DFT results

Ba2SnTe2Se2 (space group P2_1/m, no. 11) / r2SCAN+rVV10 / electric field gradient V_zz at Sn -1.93 ×10²¹ V/m² / Sn quadrupolar asymmetry parameter η_Q 0.36 / electric field gradient V_zz at Se 28.3 ×10²¹ V/m² / Se quadrupolar asymmetry parameter η_Q 0.08
EuGa (space group C2/m, no. 12) / DFT (r2SCAN) / interband imaginary permittivity ε″ at 3 eV 9.7 / interband imaginary permittivity ε″ at 5 eV 7.2
La3CuO5 (space group P2_1/c, no. 14) / DFT (r2SCAN) / D_calc 5.55 g/cm^3 / decomposition energy (negative if stable) 11 meV atom⁻¹ / cohesive energy E_c 6.48 eV per atom
RbAlF4 (space group P4/mbm), electrons / r2SCAN+SOC / Seebeck coefficient at 900 K and a carrier concentration of 1e+18 cm⁻³ -547 uV/K / Seebeck coefficient at 900 K and a carrier concentration of 1e+19 cm⁻³ -350 uV/K / Seebeck coefficient at 900 K and a carrier concentration of 1e+20 cm⁻³ -166 uV/K
ZnInAlTe4 (space group I-4, no. 82), temperature: 300, mass of: Al, mass: 114.8 / Boltzmann equation in r2SCAN, with Al's mass set to 114.8 / Tr(κ_ph)/3 at room temperature from the phonon Boltzmann equation at the r2SCAN level, with one atomic species assigned a different mass 4.42 W/(m K) / largest principal value of the r2SCAN BTE lattice thermal conductivity tensor at room temperature with the mass of one element artificially altered 5.10 W/(m K) / smallest principal component of the lattice thermal conductivity tensor at room temperature from the Boltzmann transport equation with r²SCAN and a modified mass for one element 4.08 W/(m K) / r2SCAN-BTE phonon thermal conductivity anisotropy factor (highest/lowest direction) at room temperature after changing the atomic mass of one element 1.25 / isotopically pure average lattice thermal conductivity at room temperature (r2SCAN, BTE, one element's mass changed) 4.49 W/(m K) / average frequency-normalised phonon broadening at room temperature from Boltzmann transport in r2SCAN with a modified mass for one element 0.88 %
CdCN2(01-12) deposited on Bi2Se3(0001) / r2SCAN+rVV10 / ideal work of separation (W_sep) 0.39 J/m^2 / closest atomic contact across the interface 2.97 Å / interfacial dipole shift 0.28 eV
CaNi2(P2O7)2 (space group P1, no. 1) / r2SCAN+U / C45 -4.6 GPa / C46 -0.8 GPa / C56 -5.4 GPa
SnGe2O6 (space group C2/c), interstitial Li / a hydrogen-like model (on r2SCAN's band mass) (remark: a hydrogen-like estimate) / donor depth below E_c 0.08 eV / depth ΔE of the deepest defect level from the closer of E_c and E_v 0.08 eV
SrLa2Pd2 (space group P4/mbm, no. 127) / DFT (r2SCAN) / Sr 4d PDOS at E_F (states/eV/Sr atom) 0.74 / La 5d PDOS at E_F (states/eV/La atom) 1.08 / La 4f PDOS at E_F (states/eV/La atom) 0.12 / Pd 4d PDOS at E_F (states/eV/Pd atom) 0.10
Nb5Sb4 (space group I4/m) / DFT (r2SCAN) / shear modulus G 51.0 GPa / Young's modulus 131 GPa / lateral contraction ratio ν 0.28 / D_calc 8.18 g/cm^3 / bulk modulus −V(∂P/∂V) 100 GPa / universal anisotropy factor A_U 2.2; vs observed: density = 8.17 g/cm³
Hg3Te2I2 (space group C2/c, no. 15) / r2SCAN+rVV10 / hull distance 0.0 meV atom⁻¹ / cohesive energy E_c 1.74 eV per atom / D_calc 7.47 g/cm^3 / spin-orbit-corrected formation energy per atom -0.289 eV per atom; vs observed: density = 7.508 g/cm³ (monoclinic, calculated from X-ray cell)
Ta2Ru6B (space group Fm-3m) / DFT (r2SCAN) / Drude plasma energy ħΩ_p 4.68 eV / root-mean-square Fermi velocity 4.30 ×10⁵ m/s / ρλ 10.7 ×10⁻¹⁶ Ω m²
garnet YAG, diffusion of interstitial Ni, neutral charge state / RPA+ on HSE06's orbitals (remark: this method missed its lab check) / ΔE_m for three-dimensional migration 0.71 eV
Si(111)–Ga interface / r2SCAN with HSE06 band edges / electron Schottky barrier 0.793 eV / hole Schottky barrier 0.326 eV; vs observed: Ga on Si: Schottky barrier for electrons = 0.72 eV (C-V)
Rb2Yb2SbAs (space group P4mm, no. 99) / r2SCAN+rVV10 / size of the As NMR quadrupolar coupling C_Q 23.4 MHz / highest NQR transition frequency for As 11.7 MHz
ThRu4B4 (space group I4_1/acd, no. 142) / DFT (r2SCAN) / resistivity–mean free path product along the worst axis 84.2 ×10⁻¹⁶ Ω m²
Sc4Mg3Ga (space group P4/mmm, no. 123) / DFT (r2SCAN) / C11 80.2 GPa / C12 44.9 GPa / C13 50.9 GPa / C33 64.1 GPa / C44 66.3 GPa / C66 53.4 GPa
CuAlGeS4 (space group I-4, no. 82), Al_Cu defect, in the growth that favours it most / r2SCAN with HSE06 band edges / formation energy (charge +2, Fermi level at VBM) -1.16 eV / formation energy (charge 0, Fermi level at VBM) 2.55 eV / formation energy (charge -1, Fermi level at VBM) 4.88 eV / formation energy (charge -2, Fermi level at VBM) 7.60 eV / formation energy (charge -3, Fermi level at VBM) 10.60 eV / formation energy (charge -4, Fermi level at VBM) 13.62 eV
Ba3Sb2S7 (space group C2/c, no. 15) / r2SCAN+rVV10 / shear modulus G 18.2 GPa / Young's modulus 45.1 GPa / lateral contraction ratio ν 0.24 / D_calc 4.21 g/cm^3 / bulk modulus −V(∂P/∂V) 28.9 GPa / universal anisotropy factor A_U 0.26
TlPbPS4 (space group Pnma, no. 62) / hybrid DFT (HSE06) / calculated band gap 2.75 eV
RbCoSbF6 (space group P3, no. 143) / hybrid DFT (HSE06) / max. abs. magnetic moment per Co atom (within atomic spheres) 2.62 μ_B
beta-HfMo2O8 (space group C2/c), (001) surface, ending in O over O and O, from the bulk band edges / hybrid DFT (HSE06) / surface electron affinity (EA) 4.83 eV
AlB2-type NbB2 (space group P6/mmm) / r2SCAN+rVV10 / formation energy from the elements -0.77 eV per atom; vs observed: formation enthalpy = -0.8678 eV/atom (298 K)
Fe9Se8 (space group P4mm, no. 99) / DFT (r2SCAN) / net spin moment 0.00 μB per atom